When rhombohedral AgBiCr2O6 in R3 is calculated with r²SCAN, the volume of the conventional unit cell (hexagonal axes) is 330.6 Å³ and the number of atoms in the cell is 30.
When orthorhombic lithium selenogallate in Pna2_1 is calculated with GGA-PBEsol, the volume of the conventional unit cell (Z = 4) is 370.2 Å³.
We ran PET-OMat-S+D3(BJ) (machine-learned potential) on AlSb in F-43m and found that its unit-cell volume (8 atoms) is 233.0 Å³.
When trigonal ZrSn3S3Se5 in P3m1 is calculated with rev-vdW-DF2, the cell volume is 298.1 Å³, the number of atoms in the cell is 12 and the volume per atom is 24.84 Å³.
We ran r²SCAN on tetragonal LaZn3Ga in I4mm and found that its cell volume V (Z = 2) is 194.3 Å³.
When cubic TiNbBe4 in F-43m is calculated with r²SCAN, the cell volume (Z = 4) is 271.7 Å³.
We ran r²SCAN on Pt5Zn4In in P4/mmm and found that its volume of the unit cell is 148.0 Å³ and its number of atoms in the cell is 10.
When Pt4Rh6LiAu in I4/mmm is calculated with r²SCAN, the unit cell volume (24 atoms) is 346.1 Å³.